DFT results

With DFT (r2SCAN), we obtain for Dy₃Pd₂Ge₃ [Cmcm] (remark: 4f moments left out) a magnetic moment of 0.00 μB per formula unit.
Calculations on HfMoV₂O₈ [P2] with DFT (r2SCAN) (remark: another spin order may be lower) yield a magnetic moment of 4.00 μB per formula unit.
Calculations on CsNaBi [I4/mmm] with DFT (r2SCAN) yield a total spin moment per formula unit of 0.00 μB.
With DFT (r2SCAN), we obtain for ThNi₂In₂ [P4/nmm] a net magnetic moment of 0.00 μB/formula unit.
With r2SCAN+U, we obtain for NaFe2O3 [P21/m] a magnetic moment of 1.00 μB/formula unit.
With r2SCAN+rVV10, we obtain for CuSnOF₇ [P1̄] (remark: the magnetic order is undecided) a magnetic moment of 1.55 μB/formula unit.
Calculations on α-BiFeO₃ with DFT-PBE (remark: not the ground state) yield a magnetic moment per formula unit of 3.98 μB.
Calculations on palladseite (Pd₁₇Se₁₅) with DFT (r2SCAN) yield a total magnetic moment of 0.00 μB/formula unit.
With hybrid DFT (HSE06), we obtain for cubic perovskite BaFeO₃ a total magnetic moment of 4.00 μB per formula unit.
Calculations on Fe11CuO16 [C2] with DFT (r2SCAN) (remark: another spin order may be lower) yield a magnetic moment of 4.23 μB/formula unit.
Calculations on ZrOsTe [F-43m] with DFT-PBE yield a net magnetic moment of 0.00 μB per formula unit.
Calculations on WTc₄Si₃ [I4/mcm] with DFT (r2SCAN) yield a net magnetic moment of 0.00 μB/formula unit.
With hybrid DFT (HSE06), we obtain for Na2BeP2O7 [C2] a magnetic moment of 0.00 μB per formula unit.
Calculations on Ni₃In₂S₂ [R3̄m] with DFT (r2SCAN) yield a magnetic moment per formula unit of 0.00 μB.
With PBE+U, we obtain for CdCoF₄ [Cmmm] (remark: another spin order may be lower) a magnetic moment of 3.0 μB/formula unit.
Calculations on petzite (Ag₃AuTe₂) with DFT (r2SCAN) yield a magnetic moment of 0.00 μB/formula unit.
With hybrid DFT (HSE06), we obtain for CaBeMn₃O₈ [R3̄m] a magnetic moment per formula unit of 0.00 μB.
Calculations on IrSbS [Pca21] with DFT (r2SCAN) yield a magnetic moment of 0.00 μB per formula unit.
With DFT (r2SCAN), we obtain for Co₅SiB₂ [I4/mcm] (remark: the magnetic order is undecided) a net moment of 5.45 μB per formula unit.
Calculations on EuMn₆Ga₂Sn₄ [P6/mmm] with PBE+U (remark: another spin order may be lower) yield a magnetic moment of 7.8 μB per formula unit.
With DFT (r2SCAN), we obtain for PrRh₂B₂ [Fddd] (remark: 4f moments left out) a magnetic moment of 0.00 μB/formula unit.
Calculations on YPtHg [P6̄2m] with DFT (r2SCAN) yield a total magnetic moment of 0.00 μB per formula unit.
Calculations on ScTiAs [P4/nmm] with DFT-PBEsol yield a magnetic moment per formula unit of 0.00 μB.
Calculations on PrCo₂B₂ [I4/mmm] with DFT (r2SCAN) (remark: 4f moments left out) yield a total spin moment of 0.00 μB per formula unit.
Calculations on C₁₄H₂₀CuF₁₂N₂O₂ [P2/c] with rev-vdW-DF2+U (remark: another spin order may be lower) yield a total spin moment of 1.00 μB/formula unit.
Calculations on Ta₂₆C₂₇ [Fm3̄m] with DFT (r2SCAN) yield a net moment per formula unit of 0.00 μB.
With DFT-PBE, we obtain for Rb₄LiSiO₄ [I4̄] a total spin moment of 0.00 μB per formula unit.
Calculations on Y₂CoCuGa₂ [Pmc2₁] with DFT (r2SCAN) yield a net magnetic moment per formula unit of 0.00 μB.
Calculations on TiCo₄Cu [F4̄3m] with DFT-PBEsol (remark: doubtful) yield a total spin moment of 3.73 μB/formula unit.
Calculations on Li₃CrAl₂O₆ [P2₁/c] with PBE+U (remark: another spin order may be lower) yield a magnetic moment of 3.0 μB per formula unit.
Calculations on B2 CoAl with rSCAN (remark: doubtful) yield a magnetic moment of 0.14 μB per formula unit.
With DFT (r2SCAN), we obtain for Ga(OH)₂Cl [P1] a net magnetic moment per formula unit of 0.00 μB.